Crystal	Symmetry	Theory	Result
Ru1 Sr1 Y2	P4/mmm	r²SCAN	cell volume 121.0 Å³; number of formula units Z 1; volume per atom 30.25 Å³
HfZr3O8	Amm2	PET-MAD-S 1.6 (machine-learned potential)	cell volume 270.1 Å³; number of formula units Z 2
ThSi2	P6/mmm	GGA-PBE	cell volume (3 atoms) 61.44 Å³
Al2 As4 Ga3 In1 P2	Pm	GFN1-xTB (tight binding)	cell volume (12 atoms) 276.9 Å³
Ge2 I2 S3	P-3	r2SCAN+rVV10	cell volume 914.5 Å³; number of formula units Z 4; volume per atom 32.66 Å³
Ca2GeTe3	Immm	MACE-MPA-0 (machine-learned potential)	cell volume (12 atoms) 373.9 Å³; volume per atom 31.16 Å³
Fe1 O6 V2	C2/m	r2SCAN+U	cell volume (18 atoms) 203.9 Å³
SnSe5	C2/m	r2SCAN+rVV10	cell volume 304.0 Å³; number of formula units Z 2